First-principles data

r2SCAN+U run on Zn10Ni3O16 in Cmce finished: total magnetic moment per formula unit = 0.20 μB
r2SCAN+D4 run on ScSbS3 in Pnma finished: net moment per formula unit = 0.00 μB
HSE06 run on cubic perovskite TlMnCl3 in Pm-3m finished: total magnetic moment per formula unit = 0.00 μB
r2SCAN run on Zr6Co2Ni in Immm finished: magnetic moment per formula unit = 0.86 μB